Simulation summary

Compound  Space group  Case  Theory  Result
Na4Ce3NpS8  R-3m  Mössbauer signal from 237Np nuclei  DFT-r2SCAN  chemical isomer shift of neptunium with respect to NpAl2 22 mm/s
AcNpTiO6  P312  Mössbauer signal from 237Np nuclei  DFT-r2SCAN  chemical isomer shift of neptunium with respect to NpAl2 -38 mm/s
Na2YNpTe4  P2/m  Mössbauer signal from 237Np nuclei  r2SCAN+rVV10  chemical isomer shift of neptunium with respect to NpAl2 24 mm/s
CsK2NpO5  Immm  Mössbauer signal from 237Np nuclei  DFT-r2SCAN  chemical isomer shift of neptunium with respect to NpAl2 -81 mm/s; quadrupole coupling eQV_zz at the Np site -92.05 mm/s; EFG V_zz (Np) -47.0 ×10²¹ V/m²; EFG asymmetry (Np) 0.02
BaBeNpN3  P-1  Mössbauer signal from 237Np nuclei  DFT-r2SCAN  chemical isomer shift of neptunium with respect to NpAl2 -28 mm/s
Li2MnNpS4  P2/m  Mössbauer signal from 237Np nuclei  DFT-r2SCAN  chemical isomer shift of neptunium with respect to NpAl2 -4 mm/s